Calculated properties

- Ca6 N5 V1 [#193]: r2SCAN centroid of the Ca-projected phonon DOS 208 cm^-1, centroid of the V-projected phonon DOS 320 cm^-1, centroid of the N-projected phonon DOS 397 cm^-1
- La3Y2Ga3O12 [Ia-3d]: r2SCAN centroid of the La-projected phonon DOS 136 cm^-1, centroid of the Y-projected phonon DOS 203 cm^-1, centroid of the Ga-projected phonon DOS 244 cm^-1, centroid of the O-projected phonon DOS 408 cm^-1
- TcCl3 [C2/m]: r2SCAN+rVV10 centroid of the Tc-projected phonon DOS 207 cm^-1, centroid of the Cl-projected phonon DOS 221 cm^-1
- Ga1 O8 Pt3 [#166]: r2SCAN+rVV10 centroid of the phonon DOS 396 cm^-1, first-moment Debye temperature 760 K, widest gap in the phonon density of states 0 cm^-1, vibrational zero-point energy 73.7 meV per atom, mass-specific isochoric heat capacity at 298 K 0.276 kJ/(kg K)
- K3PO4 [Pnma]: r2SCAN centroid of the K-projected phonon DOS 135 cm^-1, centroid of the P-projected phonon DOS 626 cm^-1, centroid of the O-projected phonon DOS 450 cm^-1
- In4 Mg1 S8 Sn1 [#160]: r2SCAN centroid of the Mg-projected phonon DOS 231 cm^-1, centroid of the In-projected phonon DOS 110 cm^-1, centroid of the Sn-projected phonon DOS 102 cm^-1, centroid of the S-projected phonon DOS 218 cm^-1
- As2 Ba1 Cr1 O8 [#12]: r2SCAN+U centroid of the Ba-projected phonon DOS 86 cm^-1, centroid of the Cr-projected phonon DOS 339 cm^-1, centroid of the As-projected phonon DOS 322 cm^-1, centroid of the O-projected phonon DOS 457 cm^-1
- gamma-SeO₂: r2SCAN+rVV10 centroid of the Se-projected phonon DOS 232 cm^-1, centroid of the O-projected phonon DOS 427 cm^-1
- Ca1 Mn1 O1 S1 [#36]: r2SCAN centroid of the Ca-projected phonon DOS 198 cm^-1, centroid of the Mn-projected phonon DOS 178 cm^-1, centroid of the O-projected phonon DOS 392 cm^-1, centroid of the S-projected phonon DOS 226 cm^-1
- VSe4 [C2/c]: r2SCAN+rVV10 centroid of the V-projected phonon DOS 262 cm^-1, centroid of the Se-projected phonon DOS 148 cm^-1
- Ba1 Bi2 Ca2 [#164]: r2SCAN+rVV10 centroid of the Ba-projected phonon DOS 72 cm^-1, centroid of the Ca-projected phonon DOS 158 cm^-1, centroid of the Bi-projected phonon DOS 67 cm^-1
- NaCN phase III: r2SCAN centroid of the Na-projected phonon DOS 158 cm^-1, centroid of the C-projected phonon DOS 530 cm^-1, centroid of the N-projected phonon DOS 472 cm^-1
- perovskite RbUO₃: r2SCAN+U centroid of the Rb-projected phonon DOS 103 cm^-1, centroid of the U-projected phonon DOS 158 cm^-1, centroid of the O-projected phonon DOS 318 cm^-1
- O4 Ru1 Zn1 [#13]: r2SCAN centroid of the phonon DOS 362 cm^-1, first-moment Debye temperature 694 K, widest gap in the phonon density of states 18 cm^-1, vibrational zero-point energy 67.3 meV per atom, mass-specific isochoric heat capacity at 298 K 0.494 kJ/(kg K)
- La2 Se4 Sr1 [#227]: r2SCAN+rVV10 centroid of the Sr-projected phonon DOS 109 cm^-1, centroid of the La-projected phonon DOS 106 cm^-1, centroid of the Se-projected phonon DOS 121 cm^-1
- Ga1 Ni2 Y2 [#71]: r2SCAN centroid of the Y-projected phonon DOS 126 cm^-1, centroid of the Ni-projected phonon DOS 140 cm^-1, centroid of the Ga-projected phonon DOS 148 cm^-1
- ordered CuIn₀.₅Ga₀.₅TeSe [#5]: r2SCAN+rVV10 centroid of the Cu-projected phonon DOS 121 cm^-1, centroid of the In-projected phonon DOS 121 cm^-1, centroid of the Ga-projected phonon DOS 164 cm^-1, centroid of the Te-projected phonon DOS 122 cm^-1, centroid of the Se-projected phonon DOS 153 cm^-1
- Ba1 Ni1 O5 Y2 [#71]: r2SCAN+U centroid of the Ba-projected phonon DOS 94 cm^-1, centroid of the Y-projected phonon DOS 196 cm^-1, centroid of the Ni-projected phonon DOS 231 cm^-1, centroid of the O-projected phonon DOS 371 cm^-1
- Ca6 Ge1 Sn2 [#189]: r2SCAN centroid of the phonon DOS 130 cm^-1, first-moment Debye temperature 249 K, widest gap in the phonon density of states 7 cm^-1, vibrational zero-point energy 24.2 meV per atom, mass-specific isochoric heat capacity at 298 K 0.393 kJ/(kg K)
- Sr4FeNbO8 [Cmmm]: r2SCAN+U centroid of the Sr-projected phonon DOS 131 cm^-1, centroid of the Fe-projected phonon DOS 260 cm^-1, centroid of the Nb-projected phonon DOS 266 cm^-1, centroid of the O-projected phonon DOS 368 cm^-1
- Ag2 S1 Sn1 Te2 [#36]: r2SCAN+rVV10 centroid of the Ag-projected phonon DOS 74 cm^-1, centroid of the Sn-projected phonon DOS 127 cm^-1, centroid of the Te-projected phonon DOS 104 cm^-1, centroid of the S-projected phonon DOS 225 cm^-1
- MgZn2-type BaMg₂: r2SCAN centroid of the Ba-projected phonon DOS 62 cm^-1, centroid of the Mg-projected phonon DOS 151 cm^-1
- O4 W1 Zr1 [#141]: r2SCAN+U centroid of the Zr-projected phonon DOS 207 cm^-1, centroid of the W-projected phonon DOS 170 cm^-1, centroid of the O-projected phonon DOS 477 cm^-1
- YAgTe2 [P-421m]: r2SCAN+rVV10 centroid of the Ag-projected phonon DOS 67 cm^-1, centroid of the Y-projected phonon DOS 128 cm^-1, centroid of the Te-projected phonon DOS 103 cm^-1
- CsCl-type LiAg [#221]: r2SCAN centroid of the Li-projected phonon DOS 327 cm^-1, centroid of the Ag-projected phonon DOS 72 cm^-1
- ordered CdTe₀.₇₅S₀.₂₅ [#25]: r2SCAN+rVV10 centroid of the Cd-projected phonon DOS 96 cm^-1, centroid of the Te-projected phonon DOS 109 cm^-1, centroid of the S-projected phonon DOS 231 cm^-1
- LaCuHf2N4 [Cmcm]: r2SCAN centroid of the La-projected phonon DOS 138 cm^-1, centroid of the Cu-projected phonon DOS 195 cm^-1, centroid of the Hf-projected phonon DOS 138 cm^-1, centroid of the N-projected phonon DOS 469 cm^-1
- Cu3 Nb2 O8 [#2]: r2SCAN centroid of the Cu-projected phonon DOS 202 cm^-1, centroid of the Nb-projected phonon DOS 250 cm^-1, centroid of the O-projected phonon DOS 436 cm^-1
- Mg6CrS8 [Fm-3m]: r2SCAN centroid of the Mg-projected phonon DOS 215 cm^-1, centroid of the Cr-projected phonon DOS 133 cm^-1, centroid of the S-projected phonon DOS 227 cm^-1
- Cr2 Ga1 V1 [#40]: r2SCAN centroid of the V-projected phonon DOS 210 cm^-1, centroid of the Cr-projected phonon DOS 199 cm^-1, centroid of the Ga-projected phonon DOS 183 cm^-1
- Ca1 Cs4 F12 Mg3 [#166]: r2SCAN centroid of the Cs-projected phonon DOS 72 cm^-1, centroid of the Ca-projected phonon DOS 234 cm^-1, centroid of the Mg-projected phonon DOS 348 cm^-1, centroid of the F-projected phonon DOS 253 cm^-1
- RbNa(NH2)2 [Pnma]: r2SCAN+rVV10 centroid of the Rb-projected phonon DOS 72 cm^-1, centroid of the Na-projected phonon DOS 199 cm^-1, centroid of the N-projected phonon DOS 377 cm^-1, centroid of the H-projected phonon DOS 1552 cm^-1